Computed values

1. Sr$_2$ZrGeO$_6$ (space group #225): rigid-ion Morse (force field) unit cell volume 506.1 Å³, number of formula units Z 4
2. Sr$_4$V$_2$O$_4$(Se$_2$O$_5$)(SeO$_3$)$_4$ (space group #43): optB86b-vdW unit cell volume 3889 Å³, number of formula units Z 8, volume per atom 14.73 Å³
3. FeGa2N3 (space group I-4m2): r²SCAN unit cell volume 136.1 Å³, number of atoms in the cell 12
4. Hf$_2$TiCN$_2$ (space group #44): PET-OMAD-S (machine-learned potential) unit cell volume (Z = 2) 132.0 Å³
5. Ni$_4$Au$_2$Cu$_2$Ag (space group #8): MACE-MPA-0 (machine-learned potential) unit cell volume (Z = 2) 243.7 Å³
6. Hf$_6$TaIn$_5$ (space group #65): r²SCAN unit cell volume (24 atoms) 508.1 Å³
7. Pt$_2$InPb$_2$ (space group #194): r²SCAN unit cell volume (10 atoms) 233.7 Å³
8. K$_3$NaIr$_8$Zn$_4$Ge$_8$ (space group #99): r²SCAN+rVV10 unit cell volume (24 atoms) 466.1 Å³
9. LiSeS7 (space group Cm): rVV10 unit cell volume (Z = 2) 394.1 Å³
10. As$_4$SSe$_3$I$_4$ (space group #6): PET-MAD-S 1.6+D3(BJ) (machine-learned potential) unit cell volume (Z = 1) 344.5 Å³
11. A15 Ti$_3$Ir (space group #223): r²SCAN unit cell volume (Z = 2) 125.0 Å³
12. CsTmZnSe3 (space group Cmcm): r²SCAN unit cell volume (Z = 4) 716.6 Å³, volume per atom 29.86 Å³